Simulation summary

La3IrBr3 in I4132 was studied in r2SCAN+rVV10, where its cohesive energy (E_coh) equals 5.23 eV atom⁻¹, its ρ_calc equals 6.34 g cm⁻³ and its DFT+SOC formation energy equals -1.694 eV atom⁻¹. OsCrPbO6 in P312, No. 149 was studied in r2SCAN, where its cohesive energy (E_coh) equals 5.01 eV atom⁻¹, its ρ_calc equals 7.65 g cm⁻³ and its DFT+SOC formation energy equals -1.476 eV atom⁻¹. Na3CeNp2Te6 in C2/m was studied in r2SCAN+rVV10, where its cohesive energy (E_coh) equals 4.13 eV atom⁻¹ and its ρ_calc equals 6.08 g cm⁻³. Within r2SCAN, Rh3PuC in Pm-3m, No. 221 is found to have a cohesive energy (E_coh) of 5.76 eV atom⁻¹, a ρ_calc of 12.77 g cm⁻³ and a DFT+SOC formation energy of -0.343 eV atom⁻¹.